Simulation summary

r2SCAN+rVV10 gives an Au(111) (Fm-3m)/AlN(10-10) (P63mc) junction a shortest distance across of 2.17 Å and an interface dipole of 0.788 eV. r2SCAN+rVV10 predicts that a LaRh2(110) (Fd-3m)/HfGeTe4(010) (Cmc21) junction has a shortest distance across of 2.50 Å and an interface dipole of -0.464 eV.